Computed values

[r²SCAN with the gap of HSE06, with independent particles] B3 magnesium monosulfide: 365 nm k value of the film = 0.00, n (film, λ = 365 nm) = 2.14
[r²SCAN, with independent particles] Fe₃Ge₂ [P-6m2]: 365 nm k value of the film = 2.25, n (film, λ = 365 nm) = 2.24